Calculated properties

crystal & space group & theory & remark & magnetic moment [μB/formula unit] \\
\hline
hexagonal Ni$_3$AuCu$_2$ & P6/mmm, no. 191 & GGA-PBEsol & doubtful; another spin order may be lower & 1.05 \\
hexagonal TiMnSn$_4$ & P6$_2$22, no. 180 & r²SCAN & - & 3.02 \\
monoclinic K$_2$Co$_3$PdO$_6$ & C2/m, no. 12 & r²SCAN & another spin order may be lower & 3.0 \\
monoclinic Ag$_3$As$_2$O$_7$ & C2/c, no. 15 & r²SCAN & - & 0.00 \\
tetragonal Sc$_{29}$Ta$_8$Ag$_{38}$Al$_5$ & P4/mmm, no. 123 & r²SCAN & - & 0.00 \\
tetragonal Ti$_4$NbCo$_3$ & P4/mmm, no. 123 & r²SCAN & another spin order may be lower & 2.52 \\
tetragonal MnNiZn$_2$ & P4/mmm, no. 123 & r²SCAN+rVV10 & another spin order may be lower & 3.11 \\
MgCd(SCN)4 & P21 & r²SCAN & - & 0.00 \\
rhombohedral AcAlF$_6$ & R$\bar{3}$m, no. 166 & HSE & - & 0.00 \\
rutile vanadium(IV) oxide & - & r²SCAN-L & - & 1.00 \\
hexagonal Ru$_4$GeSi & P$\bar{6}$m2, no. 187 & GGA-PBEsol & another spin order may be lower & 1.00 \\
tetragonal KCrAs & P4/nmm, no. 129 & GGA-PBE & - & 0.00 \\
rhombohedral BaSb$_2$Te$_4$ & R$\bar{3}$m, no. 166 & r²SCAN+rVV10 & - & 0.00 \\
orthorhombic BeCo$_2$O$_4$ & Pnma, no. 62 & r²SCAN & - & 0.00 \\
In8Ga3AlAs12 & I-4 & HSEsol & - & 0.00 \\
MgMnP2O7 & P21/c & r²SCAN+U & - & 0.00 \\